* NaLu2PS2 (R-3m, rhombohedral): r2SCAN+rVV10 total spin moment 0.00 μB/formula unit